Simulation summary

HSE06 hybrid DFT predicts that Al2TeSe4 (100) (I4/m) (top layer 2 Se, then Al2Te, from the bulk band edges) has a CBM depth below vacuum of 4.31 eV.
r2SCAN meta-GGA predicts that Ni4IrGa5 (P4/mmm) has an average volume per atom of 12.3 A^3/atom.
r²SCAN+rVV10 gives C6H16Cl2N12O (Cmc21) a principal component of the electric field gradient at the oxygen site of -13.6 ×10²¹ V/m², an O quadrupolar asymmetry parameter ηQ of 0.86, a magnitude of the O quadrupole coupling constant of 8.40 MHz and a highest pure quadrupole resonance frequency of oxygen of 2.27 MHz.
r2SCAN meta-GGA predicts that InGeTaS5 (P-1) has a ratio of bulk to shear moduli (K/G) of 1.41, a speed of sound (longitudinal) of 2.80 km s⁻¹, a transverse sound velocity of 1.69 km s⁻¹, a vm of 1.87 km s⁻¹, a Debye temperature TD of 191 K and a lower limit of lattice thermal conductivity of 0.41 W m⁻¹ K⁻¹.